Simulation summary

orthorhombic Al3Ge4Nd2 (space group Cmce, orthorhombic) by r²SCAN → shortest Al–Ge bond length 2.52 Å, shortest Nd–Ge bond length 3.10 Å
tetragonal Cl4Fr2Ni (space group I4/mmm, tetragonal) by r²SCAN+U+rVV10 → shortest Ni–Cl bond length 2.37 Å, shortest Fr–Cl bond length 3.52 Å
orthorhombic NPtY3 (space group Cmcm, orthorhombic) by r²SCAN → shortest Y–N bond length 2.43 Å, shortest Y–Pt bond length 2.91 Å
Na4SiO4 (space group P-1) by r²SCAN → shortest Si–O bond length 1.64 Å, shortest Na–O bond length 2.26 Å
tetragonal anhydrous magnesium sulfate (space group I41/amd, tetragonal) by r²SCAN → shortest S–O bond length 1.48 Å, shortest Mg–O bond length 2.17 Å
tetragonal Rh5WZn4 (space group P4/mmm, tetragonal) by r²SCAN → shortest Rh–Zn bond length 2.56 Å, shortest W–Rh bond length 2.70 Å
hexagonal AsCrPd (space group P-62m, hexagonal) by r²SCAN → shortest Cr–As bond length 2.44 Å, shortest Pd–As bond length 2.55 Å
monoclinic AsBr6K3 (space group P21/c, monoclinic) by r²SCAN+rVV10 → shortest As–Br bond length 2.65 Å, shortest K–Br bond length 3.15 Å
YFe9Al2 (space group P4/mbm) by r²SCAN → nearest-neighbour Fe–Fe distance 2.41 Å, shortest Fe–Al bond length 2.66 Å, shortest Y–Fe bond length 3.05 Å
orthorhombic BaCaO6Ti2 (space group Amm2, orthorhombic) by r²SCAN → shortest Ti–O bond length 1.78 Å, shortest Ca–O bond length 2.37 Å, shortest Ba–O bond length 2.63 Å
hexagonal HgSe2Ta (space group P-6m2, hexagonal) by r²SCAN+rVV10 → shortest Ta–Se bond length 2.59 Å, shortest Hg–Se bond length 3.31 Å
Cu3Si (space group Pmmm) by r²SCAN → nearest-neighbour Cu–Cu distance 2.49 Å, shortest Cu–Si bond length 2.50 Å